Computed values

Within r2SCAN+rVV10 shifted to the HSE06 gap, strontium magnesium bismuth fluoride (SrMgBiF) (#129) is found to have an ordinary refractive index at 589 nm of 3.50 and a real part of the refractive index for E ∥ c at 589 nm of 3.08.
Within r2SCAN+rVV10 shifted to the HSE06 gap, Rb3Sr2US6 (C2/m) is found to have a n(589 nm, E ⊥ ab) of 2.07, a refractive index for 589 nm light polarised parallel to the b-axis of 2.13 and a refractive index n along [100] at λ = 589 nm of 2.13.
potassium strontium molybdenum oxide (K3Sr2MoO6) (#12) was studied in r2SCAN+U shifted to the HSE06 gap, where its principal refractive index at 589 nm (axis nearly normal to the ab plane) equals 1.97, its refractive index for 589 nm light polarised parallel to the b-axis equals 2.09 and its refractive index n at 5° from [100] (λ = 589 nm) equals 2.18.
Within r2SCAN+rVV10 shifted to the HSE06 gap, IrHCl4 (C2/c) is found to have a refractive index for 589 nm light polarised parallel to the b-axis of 1.95, a refractive index n at 20° from [100] (λ = 589 nm) of 2.01 and a principal refractive index at 589 nm (axis inclined 26° to c) of 2.11.
argyrodite-type Ag7TaS6 (#7) was studied in r2SCAN shifted to the HSE06 gap, where its refractive index n at 12° from [100] (λ = 589 nm) equals 3.03, its refractive index for 589 nm light polarised parallel to the b-axis equals 3.14 and its principal refractive index at 589 nm (axis inclined 25° to c) equals 3.19.
Within r2SCAN shifted to the HSE06 gap, lanthanum copper aluminum sulfide (LaCu2AlS4) (#23) is found to have a refractive index n along [100] at λ = 589 nm of 3.12, a refractive index for 589 nm light polarised parallel to the b-axis of 3.21 and a real part of the refractive index for E ∥ c at 589 nm of 3.04.
strontium ruthenium iridium oxide (Sr2RuIrO6) (#148) was studied in r2SCAN shifted to the HSE06 gap, where its ordinary refractive index at 589 nm equals 2.79 and its real part of the refractive index for E ∥ c at 589 nm equals 2.83.
Within r2SCAN shifted to the HSE06 gap, rubidium gold germanide (Rb3AuGe4) (#59) is found to have a refractive index n along [100] at λ = 589 nm of 3.39, a refractive index for 589 nm light polarised parallel to the b-axis of 3.13 and a real part of the refractive index for E ∥ c at 589 nm of 4.08.
epsilon-indium monoselenide was studied in r2SCAN+rVV10 shifted to the HSE06 gap, where its ordinary refractive index at 589 nm equals 2.97 and its real part of the refractive index for E ∥ c at 589 nm equals 3.07.
calcium manganese nitride (Ca2MnN3) (#15) was studied in r2SCAN shifted to the HSE06 gap, where its refractive index for 589 nm light polarised parallel to the b-axis equals 3.32, its principal refractive index at 589 nm (axis inclined 28° to c) equals 3.42 and its refractive index n at 26° from [100] (λ = 589 nm) equals 3.88.
samarium plutonium nitride (Sm2PuN4) (#55) was studied in r2SCAN shifted to the HSE06 gap, where its refractive index n along [100] at λ = 589 nm equals 3.07, its refractive index for 589 nm light polarised parallel to the b-axis equals 3.15 and its real part of the refractive index for E ∥ c at 589 nm equals 6.48.
cesium strontium thorium oxide (Cs2SrThO4) (#10) was studied in r2SCAN shifted to the HSE06 gap, where its principal refractive index at 589 nm (axis inclined 42° to c) equals 1.87, its refractive index for 589 nm light polarised parallel to the b-axis equals 1.90 and its refractive index n at 24° from [100] (λ = 589 nm) equals 1.92.